DFT results

According to r2SCAN+rVV10, CrPuO₆ (chromium plutonium oxide) (space group C2) has a Pu spin moment magnitude (with SOC) of 1.52 μ_B and a total spin magnetization with SOC of 1.89 μB per formula unit.
According to r2SCAN, Pd6Pt2Au3 (space group P-1) has a Pd spin moment magnitude (with SOC) of 0.09 μ_B, a Pt spin moment magnitude (with SOC) of 0.13 μ_B and a total spin magnetization with SOC of 0.81 μB per formula unit.